NbAg3Au (Cm) by PET-OMat-S (machine-learned potential) => unit-cell volume (10 atoms) 177.6 Å³
TiO2(CO2)2 (P-1) by r2SCAN+rVV10 => unit-cell volume 737.6 Å³, number of atoms in the cell 54
ordered CdS0.25Se0.375Te0.375 (Pm) by PBE => unit-cell volume (16 atoms) 498.3 Å³
PdAsBr (P212121) by PBE => unit-cell volume 275.3 Å³, number of formula units Z 4, volume per atom 22.94 Å³